{"compound": "MgCdPd₃Si", "space_group": "R3m", "method": "HSE06", "remark": "doubtful: the cell and its end members may not have kept one structure", "enthalpy of mixing ΔH_mix from the R3̄m end members Mg₂Pd₃Si and Cd₂Pd₃Si [meV/atom]": -10.92}